First-principles data

We ran a hydrogen-like model (on r²SCAN+rVV10's band mass) on interstitial F in CdIn4Sb4Se [R3m] (remark: a hydrogen-like estimate) and found that its defect's acceptor level, above the valence-band top is 0.03 eV and its defect's deepest level, from the nearer band edge is 0.03 eV.

We ran r²SCAN, against HSE06's band edges on interstitial F in bixbyite In2O3 [Ia-3] and found that its defect's acceptor level, above the valence-band top is 1.12 eV and its defect's deepest level, from the nearer band edge is 1.12 eV.

We ran a hydrogen-like model (on r²SCAN's band mass) on interstitial As in Ca3SiO [Pnma, orthorhombic] (remark: a hydrogen-like estimate) and found that its defect's acceptor level, above the valence-band top is 0.00 eV and its defect's deepest level, from the nearer band edge is 0.00 eV.

We ran r²SCAN, against HSE06's band edges on Ti-site Sc in Ti2SnO6 [P-31m, trigonal] and found that its defect's acceptor level, above the valence-band top is 0.68 eV and its defect's deepest level, from the nearer band edge is 0.68 eV.

We ran r²SCAN+rVV10, against HSE06's band edges on Na on Sn's site in K2SnSe2 [P21/c] and found that its defect's acceptor level, above the valence-band top is 0.82 eV and its defect's deepest level, from the nearer band edge is 0.82 eV.

We ran a hydrogen-like model (on r²SCAN+rVV10's band mass) on Sn-site Tl in SnGeTe2 [Pm, monoclinic] (remark: a hydrogen-like estimate) and found that its defect's acceptor level, above the valence-band top is 0.00 eV and its defect's deepest level, from the nearer band edge is 0.00 eV.

We ran r²SCAN, against HSE06's band edges on Y-site Mg in tetragonal YOF and found that its defect's acceptor level, above the valence-band top is 1.43 eV, its defect's deepest level, from the nearer band edge is 1.43 eV, its peak of the defect's emission is 3.52 eV and its defect's classical barrier to capture is 1.83 eV.

When interstitial Co in K2NiF4-type Ca2SiO4 [I4/mmm, tetragonal] is calculated with r²SCAN, against HSE06's band edges, the defect's acceptor level, above the valence-band top is 5.13 eV and the defect's deepest level, from the nearer band edge is 2.16 eV.

We ran r²SCAN, against HSE06's band edges on interstitial S in GeO [P212121, orthorhombic] and found that its defect's acceptor level, above the valence-band top is 1.20 eV and its defect's deepest level, from the nearer band edge is 0.44 eV.

When interstitial F in Ga4Sb3As [I-42m] is calculated with a hydrogen-like model (on r²SCAN+rVV10's band mass) (remark: a hydrogen-like estimate), the defect's acceptor level, above the valence-band top is 0.02 eV and the defect's deepest level, from the nearer band edge is 0.02 eV.